DFT results

Compound & Space group & Theory & Remark & ΔE$_f$ [eV atom⁻¹] \\
\hline
Ca$_3$Au$_2$ & R$\bar{3}$ & r²SCAN & - & -0.7 \\
Sr$_3$In$_8$Al$_3$ & Immm & r²SCAN & - & -0.3 \\
Hf$_2$ZrFe & Cmcm & r²SCAN & - & 0.0 \\
CaAlSi & P4/nmm & PET-OMat-S (machine-learned potential) & - & -0.3 \\
CoAgSn2 & P-3m1 & LDA & doubtful: it includes the strain energy of another functional's geometry & 0.0 \\
AgPuS$_2$ & P2$_1$/m & r²SCAN & - & -1.4 \\
AuInSSe & I212121 & SevenNet-0 (machine-learned potential) & - & -0.3 \\
TiNiPd2 & P4/mmm & r²SCAN & - & -0.5 \\